Simulation summary

formula & symmetry & case & functional & result \\
\hline
PbFCl-type BaFBr & - & - & PET-OMAD-S (machine-learned potential) & lowest optical phonon at the zone centre (negative if imaginary) 70.80 cm⁻¹; mean linear thermal expansion coefficient at 300 K 25.08 10⁻⁶/K; mean Grüneisen parameter at 300 K 1.849; heat capacity at constant pressure at 300 K 74.85 J/(mol K); entropy at 298.15 K 121.35 J/(mol K) \\
SrPdPt & No. 74 & - & PET-OMAD, quasi-harmonic to first order, at constant pressure (on a structure that the potential relaxed and DFT didn't) & heat capacity at constant pressure at 300 K by a learned potential 74.4 J/(mol K) \\
BaCd2P2 & P-3m1 & - & a learned potential, harmonic, on a structure that the potential relaxed and DFT didn't & ratio of the lowest phonon gap's upper edge to its lower (1 if there is no gap) by a learned potential 1.38; zero-point energy by a learned potential 28.8 meV per atom; vibrational entropy at 298 K by a learned potential 185.0 J/(mol K) \\
TmMgZn$_2$ & No. 225 & - & PBEsol, quasi-harmonic to first order, at constant pressure, with the electrons' part, if any & heat capacity at constant pressure at 300 K by PBEsol 98.4 J/(mol K) \\
FrAlSiO$_4$ & No. 216 & temperature: 300 & self-consistent phonons (a learned potential corrected by r2SCAN, on DFT's structure as the potential relaxed it when warm) & vibrational free energy at 300 K by SCPH in a potential corrected to r2SCAN 52.0 meV per atom; vibrational entropy at 300 K by SCPH in a potential corrected to r2SCAN 137.2 J/(mol K); temperature from which it is stable by SCPH in a potential corrected to r2SCAN 0.0 K \\
SrHg & No. 221 & - & PBEsol & mean linear thermal expansion coefficient at 300 K 23.14 10⁻⁶/K; mean Grüneisen parameter at 300 K 1.691; heat capacity at constant pressure at 300 K 51.98 J/(mol K); entropy at 298.15 K 109.44 J/(mol K) \\
LiMgN & F-43m & - & PBEsol & lowest optical phonon at the zone centre (negative if imaginary) 442.3 cm⁻¹; mean linear thermal expansion coefficient at 300 K 13.24 10⁻⁶/K; mean Grüneisen parameter at 300 K 1.379; heat capacity at constant pressure at 300 K 55.44 J/(mol K); entropy at 298.15 K 41.67 J/(mol K) \\
Heusler ZrNi$_2$In & - & - & PBEsol & lowest optical phonon at the zone centre (negative if imaginary) 106.6 cm⁻¹; mean linear thermal expansion coefficient at 300 K 11.84 10⁻⁶/K; mean Grüneisen parameter at 300 K 2.080; heat capacity at constant pressure at 300 K 99.80 J/(mol K); entropy at 298.15 K 146.68 J/(mol K) \\
ThCr2Si2-type LaCo$_2$Si$_2$ & - & - & PET-OMAD-S (machine-learned potential) & lowest optical phonon at the zone centre (negative if imaginary) 146.2 cm⁻¹; mean linear thermal expansion coefficient at 300 K 13.78 10⁻⁶/K; mean Grüneisen parameter at 300 K 2.148; heat capacity at constant pressure at 300 K 112.70 J/(mol K); entropy at 298.15 K 128.50 J/(mol K) \\
LiTbTe2 & I41/amd & - & PBEsol, harmonic & vibrational entropy at 298 K by PBEsol 175.2 J/(mol K); lowest phonon among the waves that double the cell (negative if imaginary) by PBEsol 28 cm⁻¹; highest phonon at Γ without the LO shift by PBEsol 164 cm⁻¹; mean phonon frequency by PBEsol 112 cm⁻¹; zero-point energy by PBEsol 20.9 meV per atom; ratio of the lowest phonon gap's upper edge to its lower (1 if there is no gap) by PBEsol 1.06 \\
Li$_2$PdGa & No. 216 & - & PBEsol & lowest optical phonon at the zone centre (negative if imaginary) 158.9 cm⁻¹; mean linear thermal expansion coefficient at 300 K 18.32 10⁻⁶/K; mean Grüneisen parameter at 300 K 1.557; heat capacity at constant pressure at 300 K 90.72 J/(mol K); entropy at 298.15 K 112.16 J/(mol K) \\
Cu2Al2Si3P7 & C2 & - & PBEsol, quasi-harmonic to first order, at constant pressure, with the electrons' part, if any & heat capacity at constant pressure at 300 K by PBEsol 294 J/(mol K) \\